DFT results

When germanium diphosphide in No. 121 is calculated with r2SCAN+rVV10, averaged at 300 K, the mean hole mass is 0.50 mₑ. We ran r2SCAN, averaged at 300 K on bismuth thiochloride in No. 62 and found that its mean hole mass is 1.45 mₑ. When ZrGeTe3Se in P21/m is calculated with r2SCAN, averaged at 300 K, the mean hole mass is 0.47 mₑ. When SmSI in No. 166 is calculated with r2SCAN, averaged at 300 K, the mean hole mass is 0.89 mₑ.